Task: estimate the DFT-r2SCAN result for tetragonal LaLuIr₄P₄ (lanthanum lutetium iridium phosphide) (P4/mmm).
Answer: magnetic moment 0.00 μB per formula unit

Q: What does DFT-r2SCAN give for tetragonal Mo₄CoB₃ (molybdenum cobalt boride) (I4/mcm)?
A: The magnetic moment is 0.00 μB per formula unit.

Task: estimate the DFT (LDA) result for Nb2Mn3Ge (R-3m) (remark: other calculations of this phase find no net moment).
Answer: magnetic moment 2.77 μB per formula unit

Q: What does r2SCAN+rVV10 give for monoclinic TlAl₃Te₅ (thallium aluminum telluride) (P2₁)?
A: The magnetic moment is 0.00 μB per formula unit.

Q: What does DFT-r2SCAN give for tetragonal TmCuSb₂ (thulium copper antimonide) (P4/nmm) (remark: 4f moments left out)?
A: The magnetic moment is 0.00 μB per formula unit.

Q: What does DFT-HSE06 give for orthorhombic MnTa₂NbO₈ (manganese tantalum niobium oxide) (Imm2) (remark: not the ground state)?
A: The magnetic moment is 4.00 μB per formula unit.

Task: estimate the r2SCAN+U+rVV10 result for triclinic RbCuSbCl₆ (P1).
Answer: magnetic moment 0.00 μB per formula unit

Task: estimate the DFT-PBEsol result for tetragonal Fe₂NiAs (iron nickel arsenide) (I4̄) (remark: another spin order may be lower).
Answer: magnetic moment 3.99 μB per formula unit